[r²SCAN with HSE06 band edges] Y₂ZnO₄ [C2/m], native Zn interstitial (Znᵢ), in the growth that favours it most (remark: further charges may be stable): formation energy ΔEf with the Fermi level at the center of the bandgap = 0.90 eV
[r²SCAN+rVV10 with HSE06 band edges] InSbSe [Cm], Sb vacancy defect (VSb), site 2a at 0.68 0 0.56, in the growth that favours it most: formation energy ΔEf with the Fermi level at the center of the bandgap = 1.48 eV
[r²SCAN with HSE06 band edges] Aurivillius-phase Bi₂W₂O₉ [Pbcn], Cl on the O site (ClO), site 8d at 0.09 0.47 0.99, in the growth that favours it most: formation energy ΔEf with the Fermi level at the center of the bandgap = 1.18 eV
[r²SCAN with HSE06 band edges] CuInW₂O₈ [C2/c], N on the O site (NO), site 8f at 0.14 0.05 0.06, in the growth that favours it most: formation energy ΔEf with the Fermi level at the center of the bandgap = 2.39 eV